First-principles data

r2SCAN meta-GGA gives hexagonal Nb3NiS6 (No. 182) a unit cell volume (Z = 2) of 349.2 Å³.

r2SCAN meta-GGA gives KBiSn2O6 (P4mm) a cell volume V of 136.8 Å³, a number of formula units Z of 1 and a volume per atom of 13.68 Å³.